We ran PET-MAD-S 1.6 (machine-learned potential) on D022 Al3Nb and found that its cell volume per atom is 15.8 Å3/atom. We ran rev-vdW-DF2 on KH2SI (Pmma, No. 51) and found that its cell volume per atom is 29.5 Å3/atom. We ran r2SCAN+rVV10 on SnKCsI6 (P3, No. 143) and found that its cell volume per atom is 43.6 Å3/atom. We ran DFT-PBEsol on ZnNaAs (P4/nmm, No. 129) and found that its cell volume per atom is 20.0 Å3/atom.